Calculated properties

Crystal  Symmetry  Functional  Result
Nb$_3$Ge$_2$  P4/mbm  PBEsol  conventional cell volume 163.9 Å³; number of formula units Z 2
Mg$_2$AsCl  P4/mmm  WC  unit cell volume (4 atoms) 80.61 Å³
Zr$_4$N$_3$  R$\bar{3}$m  r²SCAN  cell volume (hexagonal axes) 291.3 Å³; number of atoms in the cell 21; volume per atom 13.87 Å³
Ta$_2$WRu  F$\bar{4}$3m  LDA  volume of the unit cell (Z = 4) 247.9 Å³